Computed values

orthorhombic Zn5Mg7Ca in Imm2, #44 by DFT-r2SCAN → elastic constant C44 33.8 GPa, elastic constant C55 32.3 GPa, elastic constant C66 31.5 GPa
Ag2MgGaS4 in I-4 by DFT-r2SCAN → elastic constant C16 1.0 GPa
monoclinic bismuth phosphate (BiPO4) in P21/m, #11 by DFT-r2SCAN → elastic constant C44 37.9 GPa, elastic constant C55 68.7 GPa, elastic constant C66 20.2 GPa, elastic constant C15 16.7 GPa, elastic constant C25 15.3 GPa, elastic constant C35 35.7 GPa
tetragonal MnCo2Si in P4/mmm, #123 by DFT-r2SCAN → elastic constant C11 421 GPa, elastic constant C12 93.1 GPa, elastic constant C13 184 GPa, elastic constant C33 321 GPa, elastic constant C44 178 GPa, elastic constant C66 88.9 GPa